Calculated properties

ordered Mg$_{0.75}$Cd$_{0.25}$Te (P$\bar{4}$m2, tetragonal) by r²SCAN+rVV10 => volume of the unit cell (8 atoms) 269.4 Å³
AgGaO$_{2}$ (P4/mmm, tetragonal) by rev-vdW-DF2 => conventional cell volume (4 atoms) 51.60 Å³
β-MoSi2 (P6222) by BLYP => conventional cell volume (9 atoms) 128.9 Å³, volume per atom 14.32 Å³
K$_{2}$OsO$_{2}$Br$_{2}$Cl$_{2}$ (Fmmm, orthorhombic) by r²SCAN+D3(BJ)-ATM => cell volume V 886.8 Å³, number of formula units Z 4
SiS2 (P21/c) by PET-OMAD-S+D3(BJ) (machine-learned potential) => unit cell volume 250.4 Å³, number of atoms in the cell 12
Ti$_{2}$VAl (Fm$\bar{3}$m, cubic) by r2SCAN => unit cell volume (Z = 4) 255.8 Å³
PuBr2Cl3 (Cm) by r²SCAN+rVV10 => volume of the conventional unit cell 367.1 Å³, number of atoms in the cell 12, volume per atom 30.59 Å³
Ca$_{3}$AsPO$_{8}$ (R3m, rhombohedral) by PBEsol => cell volume V (hexagonal axes) 467.5 Å³, number of atoms in the cell 39
InGaNSb (P3m1) by PET-OMat-S (machine-learned potential) => volume of the conventional unit cell (Z = 1) 89.62 Å³
TaOTe (Pmn2$_{1}$, orthorhombic) by PET-OMat-S (machine-learned potential) => unit cell volume (Z = 2) 108.8 Å³
ScGa$_{2}$YN$_{4}$ (Pmm2, orthorhombic) by HSE06 => cell volume V (Z = 1) 109.6 Å³, volume per atom 13.70 Å³
Ca3BAsO3 (P63/mmc) by r²SCAN+D4 => volume of the unit cell (Z = 2) 267.6 Å³, volume per atom 16.73 Å³